First-principles data

r²SCAN gives orthorhombic Sc2Ni3Pt3 in Pmmm a Fermi-level DOS projected onto Sc 3d orbitals (per eV per Sc atom) of 0.16, a Fermi-level DOS projected onto Ni 3d orbitals (per eV per Ni atom) of 0.86 and a Fermi-level DOS projected onto Pt 5d orbitals (per eV per Pt atom) of 0.31.
r²SCAN gives tetragonal SrZn2WN4 in I-42m (remark: signs depend on the cell's orientation) an ionic contribution to the Pockels coefficient r63 of 2.44 pm/V and an ionic contribution to the Pockels coefficient r41 of 0.61 pm/V.
r²SCAN+rVV10 predicts that monoclinic Cs2KPuCl6 in P21/c has an E above hull of 10 meV/atom, a cohesive energy of the solid of 3.84 eV per atom, a density ρ of 3.64 g/cc and a ΔEf with SOC of -2.425 eV per atom.
r²SCAN gives La6CuIn5 in Cmmm a ρλ along the worst axis of 33.5 ×10⁻¹⁶ Ω m².